La2ThN3Cl (space group R3m)
functional: r2SCANh
total magnetic moment: 0.00 μB per formula unit